Task: estimate the HSE06+BSE result for Sc2ZnO4 (space group R3m).
Answer: lowest direct exciton binding energy 0.521 eV, lowest optically allowed excitonic transition energy 4.340 eV and refractive index at 589 nm including excitonic effects 2.032

Q: What does HSE06+BSE give for K2BrCl (space group Cmmm)?
A: The lowest direct exciton binding energy is 1.609 eV, the lowest optically allowed excitonic transition energy is 3.909 eV and the refractive index at 589 nm including excitonic effects is 1.610.

Task: estimate the G0W0+BSE result for Li8SnPbO8 (space group Amm2).
Answer: lowest direct exciton binding energy 1.145 eV, lowest optically allowed excitonic transition energy 3.094 eV and refractive index at 589 nm including excitonic effects 1.933

Task: estimate the HSE06+BSE result for BaAl2PbO6 (space group R-3).
Answer: lowest direct exciton binding energy 0.850 eV, lowest optically allowed excitonic transition energy 3.675 eV and refractive index at 589 nm including excitonic effects 1.980

Q: What does HSE06+BSE give for zinc-blende BeO (at 4 GPa)?
A: The lowest direct exciton binding energy is 0.638 eV, the lowest optically allowed excitonic transition energy is 9.032 eV and the refractive index at 589 nm including excitonic effects is 1.818.
When BeO (hexagonal, P63mc) at ambient pressure is measured, the refractive index is 1.72 (at 589 nm). When BeO (wurtzite, P63mc) at ambient pressure is measured, the exciton binding energy is 175 meV.

Q: What does HSE06+BSE give for ferroelectric LiTaO3 (space group R3c) (+1.12% shear strain between [0001] and [11-20])?
A: The lowest direct exciton binding energy is 0.525 eV and the refractive index at 589 nm including excitonic effects is 2.294.
Experiment gives unstrained LiTaO3 (R3c) a refractive index of 2.18 (at 633 nm, zero field).

Q: What does G0W0+BSE give for MgS2 (space group Pa-3) (-2% biaxial strain in the (001) plane)?
A: The lowest direct exciton binding energy is 0.525 eV and the refractive index at 589 nm including excitonic effects is 2.344.

Q: What does HSE06+BSE give for CaWO4 (space group I4_1/a)?
A: The lowest direct exciton binding energy is 1.440 eV, the lowest optically allowed excitonic transition energy is 4.562 eV and the refractive index at 589 nm including excitonic effects is 2.035.
In the lab, it shows a refractive index of 1.92 (at 430 nm).